DFT results

Crystal	Symmetry	Case	Theory	Remark	Result
TbAl3	R-3m	-	DFT-r2SCAN	-	occupation n_5d per Tb atom 2.7; band center ε_5d − EF of occupied Tb states -2.40 eV; occupation n_3p per Al atom 2.0; band center ε_3p − EF of occupied Al states -3.19 eV
TmPdAs	Pnma	-	DFT-HSE06	-	intrinsic carrier density at 300 K 5.7e+18 cm⁻³; intrinsic carrier density at 600 K 2.2e+19 cm⁻³; intrinsic carrier density at 900 K 4.7e+19 cm⁻³
hydroxyl topaz (Al2SiO4(OH)2)	Pnma	-	PBE0	-	computed direct gap Eg^dir 8.27 eV
MgCdSe2	I-42d	-	DD-r2SCANH with spin-orbit coupling	-	computed band gap 3.09 eV
Er2O2S	P-3m1	-	r2SCAN shifted to the HSE06 gap	-	refractive index in the long-wavelength limit 2.15; electronic dielectric constant 4.64; RI at 589 nm 2.21; static electronic birefringence 0.002; Δn at 589 nm 0.001; νd 31
TlZnInI4	P21/m	-	r2SCAN+rVV10	-	E above hull 13 meV atom⁻¹; cohesive energy 2.42 eV/atom; density 5.54 g/cm^3; formation energy with SOC -0.599 eV/atom
a-Zr16.67Ti16.67O66.67	-	-	r2SCAN+rVV10	a learned potential made the glass	density 4.77 g/cm^3
Na2Mg2BiAs	P4mm	-	r2SCAN+rVV10	-	volume 25.5 A^3/atom
Zr2Ti2Mn3Rh	P4/mmm	4 + 4 superlattice	WC	doubtful: the result may owe much to the strain of another method's geometry	magnetization M 0.47 μ_B/atom
CrPt5	P-62m	-	DFT-r2SCAN	-	intraband plasma frequency 4.83 eV; RMS Fermi velocity 3.42 ×10⁵ m/s; electrical resistivity times electron MFP 8.13 ×10⁻¹⁶ Ω m²; smallest intraband plasma frequency 3.71 eV; maximum plasma frequency 5.30 eV; figure of merit ρλ along the optimal transport axis 7.07 ×10⁻¹⁶ Ω m²
rocksalt praseodymium(II) oxide(1 1 0) surface	-	terminated by PrO over PrO	DFT-r2SCAN	-	mean tensile surface stress (τ11 + τ22)/2 1.4 N/m
ordered BaCu3Ga0.5Al0.5	R-3m	-	DFT-r2SCAN	-	dNN(Cu–Al) 2.39 Å; dNN(Cu–Ga) 2.52 Å; dNN(Ba–Cu) 3.22 Å
La6MoO12	R-3	-	DFT-r2SCAN	-	mean Bader atomic volume of lanthanum 18.9 Å³; mean Bader atomic volume of molybdenum 8.8 Å³; mean Bader atomic volume of oxygen 15.1 Å³
Y2AsTe	C2/m	-	DFT-HSE06	-	electronic density of states near the Fermi level (within about 0.4 eV) 0.320 states/eV per atom
CaAu3Ge	P4/nmm	-	DFT-r2SCAN	-	occupation n_5d per Au atom 9.7; band center ε_5d − EF of occupied Au states -4.83 eV; occupation n_4s per Ge atom 1.6; band center ε_4s − EF of occupied Ge states -9.28 eV; occupation n_4p per Ge atom 3.4; band center ε_4p − EF of occupied Ge states -3.69 eV
Zr3Pd2Al	P4/mmm	(101) surface, 11.7 Å film	v2-sregTM	-	vacuum work function 3.93 eV
high-temperature clinoenstatite (MgSiO3)	C2/c	Si on Mg's site, site 4e at 0 0.1 0.25	r2SCAN with HSE06 band edges	further charges may be stable	no. of unpaired electrons for defect charge +2 0.00; no. of unpaired electrons for defect charge +1 1; no. of unpaired electrons for defect charge 0 0.00
CaGeTe2	P4/mmm	-	DFT-HSE06	-	computed band gap 1.04 eV
VNi6Sn	P4/mmm	-	DFT-r2SCAN	-	bare intraband plasma frequency ħω_p 2.69 eV; lowest plasmon energy 15.07 eV; plasmonic quality factor −ε1/ε2 at 633 nm 0.29; solar absorptance at zero transmittance 33 %; visible light transmission (VLT) through a 10 nm film 14 %; spectral width of the indefinite-permittivity range 0.00 eV
MnPd5In4	P4/mmm	-	DFT-r2SCAN	-	Mn 3d projected DOS at the Fermi level (states/eV per Mn atom) 0.27; Pd 4d projected DOS at the Fermi level (states/eV per Pd atom) 0.22; In 5s projected DOS at the Fermi level (states/eV per In atom) 0.086; In 5p projected DOS at the Fermi level (states/eV per In atom) 0.32
BiIn3Te4	I4/mmm	-	r2SCAN+rVV10	-	magnetization M 0.00 μ_B/atom
orthorhombic cobalt diselenide(1 2 0) surface	Pnnm	terminated by a half-occupied layer of Co over 2 Se	DFT-r2SCAN	-	vacuum work function 5.30 eV
NbSe2/MoS2 monolayer	-	-	r2SCAN+rVV10 with HSE06 band edges	this method failed a lab check: a barrier's change between two contacts, against spectra	φBn 1.40 eV; φBp 0.678 eV
TlCoFe2Cl8	P-1	-	r2SCAN+U+rVV10	-	occupation n_6s per Tl atom 2.0; band center ε_6s − EF of occupied Tl states -3.92 eV; occupation n_6p per Tl atom 0.7; occupation n_3d per Co atom 7.2; band center ε_3d − EF of occupied Co states -4.27 eV; occupation n_3d per Fe atom 6.0
In(NH3)2F3	C2/m	-	DFT-HSE06	-	computed direct gap Eg^dir 6.69 eV; bandgap calculated with spin–orbit coupling (SOC) 6.17 eV
kesterite-type Cu2ZnGeTe4	-	Zn on the Ge site (ZnGe)	r2SCAN+rVV10 with HSE06 band edges	further charges may be stable	(0/1-) defect level above the top of the valence band 0.06 eV; (0/1-) defect level below the bottom of the conduction band 0.49 eV; (1-/2-) defect level above the top of the valence band 0.26 eV; (1-/2-) defect level below the bottom of the conduction band 0.28 eV
Y2MnFeO6	P21/c	-	r2SCAN+U	-	rigidity modulus 77.6 GPa; Poisson coefficient 0.31; density 5.65 g/cm^3; K 179 GPa; universal anisotropy index A^U 0.55; bulk-to-shear modulus ratio 2.31
Y12Al7Ge	I4/mcm	-	DFT-r2SCAN	-	E above hull 0.0 meV atom⁻¹; cohesive energy 4.40 eV/atom; density 4.20 g/cm^3
Ag2Cu2TeO6(1 1 0) surface	C2/m	terminated by Cu over 2 O	DFT-r2SCAN	-	surface energy σ 0.53 J/m^2
SrFeP2O7	P21/c	at 600 K	r2SCAN+U	-	median MFP of heat-carrying phonons 9.1 nm; median group speed of heat-conducting phonon modes 2.8 km s⁻¹; median phonon lifetime (heat-carrying modes) 3.0 ps
Ti4CoRh	P4/mmm	-	DFT-r2SCAN	-	mean Bader atomic volume of titanium 12.2 Å³; mean Bader atomic volume of cobalt 18.0 Å³; mean Bader atomic volume of rhodium 20.9 Å³
Tl3Ac2ScSe6	C2/m	-	r2SCAN+rVV10	-	mean Bader atomic volume of thallium 32.1 Å³; mean Bader atomic volume of scandium 11.4 Å³; mean Bader atomic volume of actinium 25.7 Å³; mean Bader atomic volume of selenium 35.5 Å³